formula	symmetry	case	method	remark	result
As1 La5 S5	C2/m	-	HSE06	-	calculated Eg 0.0 eV
Ba1 Pd2 Se4	P2_1/m	-	r2SCAN+SOC	The undoped crystal's own electrons and holes change the coefficient by 10 μV/K or more up to 10¹⁸ per cm³ at 600 K and up to 10¹⁹ at 900 K, and the second set's often at heavier doping and lower temperature too. Those values, of which some even have their sign reversed, hang on the gap, and on giving electrons and holes the same relaxation time. r2SCAN usually makes a gap too narrow. HSE06 gives these bands a gap of 1.09 eV	σ/τ in the direction of maximum conductivity at zero doping and T = 600 K 0.017 ×10¹⁸ per Ω m s; σ/τ in the direction of maximum conductivity at zero doping and T = 900 K 0.26 ×10¹⁸ per Ω m s; σ2/τ (undoped, 600 K) 0.0081 ×10¹⁸ per Ω m s; σ2/τ (undoped, 900 K) 0.13 ×10¹⁸ per Ω m s; undoped electrical conductivity normalised by relaxation time τ (third principal axis, 600 K) 0.0077 ×10¹⁸ per Ω m s; undoped electrical conductivity normalised by relaxation time τ (third principal axis, 900 K) 0.12 ×10¹⁸ per Ω m s
Ba3P3O10Br	P212121	-	r2SCAN	-	energy offset between the first and second valence bands 0.00 eV
Na4 P2 Ra1	R-3m	-3% strain along [1-100], no Poisson relaxation	PET-MAD-S 1.6+D3(BJ) (machine-learned potential)	without LO-TO splitting	highest phonon wavenumber at q = 0 (without LO–TO splitting) 280 cm⁻¹